First-principles data

Cd3O2S (Cc) was studied in hybrid DFT (HSE06), where its cell volume (24 atoms) equals 452.2 Å³.
Within WC, MgCu2-type ZrW2 is found to have a unit cell volume of 437.6 Å³, a number of atoms in the cell of 24 and a volume per atom of 18.23 Å³.